With HSE06, we obtain for CsNaHgSe in P4/nmm a calculated energy gap of 0.41 eV.
With HSE06, we obtain for orthorhombic Rh$_{6}$Zn$_{5}$Si in Immm a calculated energy gap of 0.00 eV.
Calculations on triclinic TlMo$_{2}$O$_{2}$Cl$_{7}$ in P$\bar{1}$ with HSE06 yield a calculated energy gap of 2.69 eV.
With HSE06+D3, we obtain for C14H10N4O4 in P-1 (at 1.5 GPa) a calculated energy gap of 4.19 eV.
Calculations on Sr3CaMg2Se6 in C2 with AM05 yield a calculated energy gap of 2.20 eV.
Calculations on Sr3Ti2GeO9 in P-3m1 (on the lattice of Sr3Ti2SnO9) with HISS yield a calculated energy gap of 4.43 eV.
With HSE06, we obtain for cubic Ca$_{3}$AlO in Pm$\bar{3}$m (+0.5% uniaxial strain along [110]) a calculated energy gap of 0.00 eV.
Calculations on rhombohedral LuPuO$_{4}$ in R$\bar{3}$m with HSE06 yield a calculated energy gap of 2.58 eV.